| Compound | Space group | Theory | Result |
|---|---|---|---|
| MnCr2Te6 | C2/m | r²SCAN+rVV10 | Mn spin moment magnitude (with SOC) 3.52 Bohr magnetons; Cr spin moment magnitude (with SOC) 2.99 Bohr magnetons; Te spin moment magnitude (with SOC) 0.20 Bohr magnetons; total spin moment (SOC included) 8.11 μB per formula unit |
| Nb3RhC | Cmcm | r2SCAN | volume-normalized absorption cross section of a small nanosphere in water (400–700 nm) 13 μm²/μm³; volume-normalized absorption cross section of a small nanosphere in water (700–1350 nm) 3.8 μm²/μm³ |